Crystal & Symmetry & System & Theory & Remark & Result \\
\hline
AgIn(SO$_4$)$_2$ & No. 12 & V$_{\mathrm{In}}$ & r²SCAN with HSE06 band edges & further charges may be stable & zero-phonon line for electron capture in charge state -2 1.79 eV; relaxation energy for electron capture in charge state -2 0.92 eV; mean phonon energy ħω for electron capture at q = -2 82 meV; classical nonradiative multiphonon (NMP) barrier for electron capture in charge state -2 0.21 eV; PL peak position for radiative electron capture by the -2 charge state 0.87 eV; emission bandwidth at 300 K for electron capture by a center of charge -2 0.67 eV \\
K$_3$ErSi$_3$O$_8$(OH)$_2$ & No. 62 & Mg$_{\mathrm{Er}}$ & r²SCAN with HSE06 band edges & further charges may be stable & zero-phonon line for electron capture in charge state 0 4.35 eV; relaxation energy for electron capture in charge state 0 1.81 eV; mean phonon energy ħω for electron capture at q = 0 88 meV; classical nonradiative multiphonon (NMP) barrier for electron capture in charge state 0 0.89 eV; PL peak position for radiative electron capture by the 0 charge state 2.53 eV; emission bandwidth at 300 K for electron capture by a center of charge 0 0.97 eV \\
CaSeO$_4$ & No. 88 & Li$_{\mathrm{i}}$ & r²SCAN with HSE06 band edges & further charges may be stable & zero-phonon line (ZPL) for hole capture at q = 0 4.29 eV; E$_{rel}$ (h⁺ capture at q = 0) 2.08 eV; average phonon energy ⟨ħω⟩ for hole trapping at a defect of charge 0 59 meV; lower bound to the Huang-Rhys S factor for hole capture at a centre in charge state 0 35.0; ΔE$_b$ (classical, nonradiative hole capture, q = 0) 0.59 eV; vertical emission energy for radiative hole capture by the 0 state 2.22 eV \\
Al4SnSe7 & Pc & Se vacancy, site 2a at 0.37 0.42 0.69 & r²SCAN+rVV10 with HSE06 band edges & - & zero-phonon line for electron capture in charge state +2 2.13 eV; relaxation energy for electron capture in charge state +2 1.39 eV; mean phonon energy ħω for electron capture at q = +2 10 meV; lower bound on the HR factor for electron capture at charge +2 133.3; classical nonradiative multiphonon (NMP) barrier for electron capture in charge state +2 0.10 eV; PL peak position for radiative electron capture by the +2 charge state 0.74 eV \\
Sn(IO$_3$)$_4$ & No. 2 & Sn$_{\mathrm{i}}$ & r²SCAN+rVV10 with HSE06 band edges & further charges may be stable & zero-phonon line for electron capture in charge state +4 2.14 eV; relaxation energy for electron capture in charge state +4 0.57 eV; mean phonon energy ħω for electron capture at q = +4 44 meV; lower bound on the HR factor for electron capture at charge +4 13.1; classical nonradiative multiphonon (NMP) barrier for electron capture in charge state +4 1.07 eV; PL peak position for radiative electron capture by the +4 charge state 1.57 eV \\
SrSnO$_3$ & No. 63 & V$_{\mathrm{O}}$, Wyckoff site 4c, atomic coordinates 0, 0.93, 0.25 & r²SCAN with HSE06 band edges & - & zero-phonon line (ZPL) for hole capture at q = +1 2.75 eV; average phonon energy ⟨ħω⟩ for hole trapping at a defect of charge +1 43 meV; vertical emission energy for radiative hole capture by the +1 state 1.74 eV \\
ScPSe$_3$S & No. 2 & Mg$_{\mathrm{Sc}}$ & r²SCAN+rVV10 with HSE06 band edges & further charges may be stable & zero-phonon line for electron capture in charge state 0 1.28 eV; relaxation energy for electron capture in charge state 0 0.52 eV; mean phonon energy ħω for electron capture at q = 0 33 meV; lower bound on the HR factor for electron capture at charge 0 15.8; classical nonradiative multiphonon (NMP) barrier for electron capture in charge state 0 0.27 eV; PL peak position for radiative electron capture by the 0 charge state 0.75 eV \\
FeAl$_3$ & No. 136 & V$_{\mathrm{Fe}}$ & r²SCAN with HSE06 band edges & - & zero-phonon line (ZPL) for hole capture at q = -1 0.35 eV; E$_{rel}$ (h⁺ capture at q = -1) 0.06 eV; vertical emission energy for radiative hole capture by the -1 state 0.28 eV; emission FWHM at 300 K for hole capture in charge state -1 0.13 eV \\